DFT results

We ran r2SCAN shifted to the HSE06 gap on triclinic US2O9 [P-1, triclinic] and found that its refractive index at long wavelengths is 1.68, its electronic permittivity is 2.83, its refractive index at 589 nm is 1.70, its birefringence at long wavelengths is 0.100, its birefringence at 589 nm is 0.096 and its Abbe number is 45. We ran r2SCAN shifted to the HSE06 gap on monoclinic KSrPuO4 [Cm, monoclinic] and found that its refractive index at long wavelengths is 1.92, its electronic permittivity is 3.68, its refractive index at 589 nm is 1.97, its birefringence at long wavelengths is 0.108, its birefringence at 589 nm is 0.108 and its Abbe number is 20. We ran r2SCAN+U+rVV10 shifted to the HSE06 gap on triclinic AgFe2Br6Cl2 [P-1, triclinic] and found that its refractive index at long wavelengths is 2.32, its electronic permittivity is 5.40, its refractive index at 589 nm is 2.18, its birefringence at long wavelengths is 0.444, its birefringence at 589 nm is 0.284 and its onset of direct absorption at 1 per μm is 1.11 eV. When monoclinic Rb2LiBO3 [C2, monoclinic] is calculated with r2SCAN shifted to the HSE06 gap, the refractive index at long wavelengths is 1.61, the electronic permittivity is 2.60, the refractive index at 589 nm is 1.63, the birefringence at long wavelengths is 0.028, the birefringence at 589 nm is 0.030 and the Abbe number is 60. We ran r2SCAN+rVV10 shifted to the HSE06 gap on monoclinic YTaS4 [C2/c, monoclinic] and found that its refractive index at long wavelengths is 2.70, its electronic permittivity is 7.29, its refractive index at 589 nm is 3.02, its birefringence at long wavelengths is 0.253, its birefringence at 589 nm is 0.328 and its onset of direct absorption at 1 per μm is 2.52 eV. When orthorhombic RbCeMgTe3 [Cmcm, orthorhombic] is calculated with r2SCAN+rVV10 shifted to the HSE06 gap, the refractive index at long wavelengths is 2.22, the electronic permittivity is 4.92, the refractive index at 589 nm is 2.33, the birefringence at long wavelengths is 0.104, the birefringence at 589 nm is 0.132 and the onset of direct absorption at 1 per μm is 3.31 eV. When trigonal KBaInF6 [P-31c, trigonal] is calculated with r2SCAN shifted to the HSE06 gap, the refractive index at long wavelengths is 1.45, the electronic permittivity is 2.09, the refractive index at 589 nm is 1.45, the birefringence at long wavelengths is 0.028, the birefringence at 589 nm is 0.029 and the Abbe number is 86. We ran r2SCAN+rVV10 shifted to the HSE06 gap on monoclinic Cs3HoY2Se6 [C2/m, monoclinic] and found that its refractive index at long wavelengths is 2.27, its electronic permittivity is 5.16, its refractive index at 589 nm is 2.41, its birefringence at long wavelengths is 0.062, its birefringence at 589 nm is 0.087 and its Abbe number is 11. We ran r2SCAN shifted to the HSE06 gap on cubic ordered Cd0.125Zn0.875Se [F-43m, cubic] and found that its refractive index at long wavelengths is 2.47, its electronic permittivity is 6.09, its refractive index at 589 nm is 2.68, its onset of direct absorption at 1 per μm is 2.24 eV, its calculated onset above band gap is 0.02 eV and its onset of direct absorption at 10 per μm is 3.55 eV. We ran r2SCAN+U shifted to the HSE06 gap on K3Cr(CO3)(PO4) [P21/m] and found that its refractive index at long wavelengths is 1.58, its electronic permittivity is 2.51, its refractive index at 589 nm is 1.60, its birefringence at long wavelengths is 0.059, its birefringence at 589 nm is 0.061 and its Abbe number is 67. We ran r2SCAN shifted to the HSE06 gap on orthorhombic Rb2MoO3(SeO3) [Pnma, orthorhombic] and found that its refractive index at long wavelengths is 1.85, its electronic permittivity is 3.44, its refractive index at 589 nm is 1.90, its birefringence at long wavelengths is 0.061, its birefringence at 589 nm is 0.068 and its Abbe number is 27. We ran r2SCAN shifted to the HSE06 gap on monoclinic lead indium tantalate (Pb2InTaO6) [C2/m, monoclinic] and found that its refractive index at long wavelengths is 2.36, its electronic permittivity is 5.56, its refractive index at 589 nm is 2.45, its birefringence at long wavelengths is 0.031, its birefringence at 589 nm is 0.040 and its Abbe number is 20. We ran r2SCAN+rVV10 shifted to the HSE06 gap on orthorhombic Cs2Zn3Se4 [Ibam, orthorhombic] and found that its refractive index at long wavelengths is 2.25, its electronic permittivity is 5.07, its refractive index at 589 nm is 2.36, its birefringence at long wavelengths is 0.062, its birefringence at 589 nm is 0.075 and its Abbe number is 15. When triclinic NH4HPO3F [P-1, triclinic] is calculated with r2SCAN+rVV10 shifted to the HSE06 gap, the refractive index at long wavelengths is 1.51, the electronic permittivity is 2.27, the refractive index at 589 nm is 1.52, the birefringence at long wavelengths is 0.056, the birefringence at 589 nm is 0.058 and the Abbe number is 91. When monoclinic Rb8Ni3O8 [C2/m, monoclinic] is calculated with r2SCAN+U shifted to the HSE06 gap, the refractive index at long wavelengths is 1.73, the electronic permittivity is 2.99, the refractive index at 589 nm is 1.80, the birefringence at long wavelengths is 0.249, the birefringence at 589 nm is 0.336 and the onset of direct absorption at 1 per μm is 2.72 eV. When rhombohedral Ag3BiSe3 [R3c, rhombohedral] is calculated with r2SCAN shifted to the HSE06 gap+SOC, the refractive index at long wavelengths is 3.37, the electronic permittivity is 11.4, the refractive index at 589 nm is 4.57, the birefringence at long wavelengths is 0.005, the birefringence at 589 nm is 0.279 and the onset of direct absorption at 1 per μm is 1.43 eV. When Li4Tb3BiS8 [R-3m] is calculated with r2SCAN shifted to the HSE06 gap, the refractive index at long wavelengths is 2.47, the electronic permittivity is 6.12, the refractive index at 589 nm is 2.62, the birefringence at long wavelengths is 0.112, the birefringence at 589 nm is 0.139 and the Abbe number is 13. We ran r2SCAN shifted to the HSE06 gap on orthorhombic Cu2CoGeSe4 [Pmn2_1, orthorhombic] and found that its refractive index at long wavelengths is 3.16, its electronic permittivity is 9.98, its refractive index at 589 nm is 3.44, its birefringence at long wavelengths is 0.184, its birefringence at 589 nm is 0.256 and its onset of direct absorption at 1 per μm is 1.49 eV. When orthorhombic Hg2CdSeS2 [Cmc2_1, orthorhombic] is calculated with r2SCAN+rVV10 shifted to the HSE06 gap, the refractive index at long wavelengths is 2.78, the electronic permittivity is 7.70, the refractive index at 589 nm is 2.73, the birefringence at long wavelengths is 0.012, the birefringence at 589 nm is 0.022 and the onset of direct absorption at 1 per μm is 0.87 eV. When trigonal BaAg2(CO3)2 [P-3, trigonal] is calculated with r2SCAN+rVV10 shifted to the HSE06 gap, the refractive index at long wavelengths is 1.73, the electronic permittivity is 3.00, the refractive index at 589 nm is 1.76, the birefringence at long wavelengths is 0.126, the birefringence at 589 nm is 0.135 and the Abbe number is 45. We ran r2SCAN shifted to the HSE06 gap on tetragonal TiSn2O6 [P4_2/mnm, tetragonal] and found that its refractive index at long wavelengths is 2.08, its electronic permittivity is 4.32, its refractive index at 589 nm is 2.13, its birefringence at long wavelengths is 0.118, its birefringence at 589 nm is 0.123 and its Abbe number is 27. When monoclinic KBi [P2_1/c, monoclinic] is calculated with r2SCAN shifted to the HSE06 gap+SOC, the refractive index at long wavelengths is 3.58, the electronic permittivity is 12.8, the refractive index at 589 nm is 2.65, the birefringence at long wavelengths is 0.927, the birefringence at 589 nm is 0.946 and the onset of direct absorption at 1 per μm is 0.67 eV. We ran r2SCAN shifted to the HSE06 gap on AgTeO3 [P21/m] and found that its refractive index at long wavelengths is 2.16, its electronic permittivity is 4.68, its refractive index at 589 nm is 2.25, its birefringence at long wavelengths is 0.073, its birefringence at 589 nm is 0.097 and its Abbe number is 15. When orthorhombic Bi3AlO6 [Cmc2_1, orthorhombic] is calculated with r2SCAN shifted to the HSE06 gap+SOC, the refractive index at long wavelengths is 2.39, the electronic permittivity is 5.71, the refractive index at 589 nm is 2.53, the birefringence at long wavelengths is 0.034, the birefringence at 589 nm is 0.039 and the Abbe number is 12.